Calculated properties

Crystal; Space group; Method; Remark; Asymptotic Curie temperature [K]
V3Au; Cmmm; DFT (r2SCAN); The state that began with all its spins parallel has moments of quite other sizes, and lies 20 meV per spin above this order in r2SCAN, which is far less than in the model. So its spins don't follow the model, and none of these values can be relied on; -605
ZnPtTi; P6₃/mmc; DFT (r2SCAN); The state that began with all its spins parallel has lost its moments, and lies 16 meV per spin above this order in r2SCAN, which is far more than parallel spins do in the model. So its spins don't follow the model, and none of these values can be relied on; 60
Gd3BiO7; P-1; DFT (r2SCAN); -; -18
C18H20CuN4O6; P-1; r2SCAN+rVV10; -; -0.73
CaPd3F9; Cc; DFT (r2SCAN); -; -169
Gd₂CN₃Cl; Cmmm; DFT (r2SCAN); -; -22
KV₄P₇O₂₄; P1̄; r2SCAN+U; -; 4.4
IrSnCaO₆; P3̄1c; DFT (r2SCAN); -; -321
Ni₂P₂Se₃S₃; P1; DFT (r2SCAN); -; -161
C₂₆H₂₄Cl₂CoN₄O₈; P1̄; r2SCAN+rVV10; -; -0.087
VCaTlF₆; Imma; r2SCAN+U; -; 0.86
AuV₆As; Pm3̄; DFT (r2SCAN); The state that began with all its spins parallel has moments of quite other sizes, and lies 19 meV per spin above this order in r2SCAN, which is far less than in the model. So its spins don't follow the model, and none of these values can be relied on; -1030
Ba₂NiB₂O₆; R3̄m; r2SCAN+U; -; -31
AgH₂Cl₄; P1̄; r2SCAN+rVV10; -; 19
Sc₂MnCoO₆; P2₁/c; r2SCAN+U; -; 58
CrCo₃O₈; Cc; DFT (r2SCAN); -; -243
MgZnV2O6; Cm; r2SCAN+U; -; 27